VZrO3 (R3c), transition: Néel / HSE06 fit to orders, Monte Carlo / Néel temperature by the fit to orders in HSE06: 116 K